Crystal	Space group	Case	Functional	Remark	Maximum PF/τ at 300 K [×10¹⁰ W/(m K² s)]	Maximum PF/τ at 600 K [×10¹⁰ W/(m K² s)]	Maximum PF/τ at 900 K [×10¹⁰ W/(m K² s)]
SrCaSi	Pnma, no. 62	electrons	r2SCAN + SOC	The undoped crystal's own electrons and holes change the coefficient by 10 μV/K or more up to 10¹⁹ per cm³ at 900 K, and the second set's often at heavier doping and lower temperature too. Those values hang on the gap, and on giving electrons and holes the same relaxation time. r2SCAN usually makes a gap too narrow	7.0	22	36
Ba3Hf2Se7	I4/mmm	electrons	r2SCAN + SOC	The undoped crystal's own electrons and holes change the coefficient by 10 μV/K or more up to 10¹⁸ per cm³ at 600 K and up to 10¹⁹ at 900 K, and the second set's often at heavier doping and lower temperature too. Those values hang on the gap, and on giving electrons and holes the same relaxation time. r2SCAN usually makes a gap too narrow. HSE06 gives these bands a gap of 0.94 eV	6.2	14	22